nickel(IV) oxide (NiO2) (Fd-3m, No. 227); r2SCAN+U+rVV10; minimum energy separation to the next conduction band for states near the CBM 0.00 eV; lightest principal electron mass 0.92 mₑ; heaviest principal electron mass 0.92 mₑ; energy separation between the CBM and the opposite-spin conduction band edge 0.00 eV; splitting between the lowest and next conduction bands at the conduction band minimum 0.08 eV; minimum VB1–VB2 splitting over states near the VBM 0.00 eV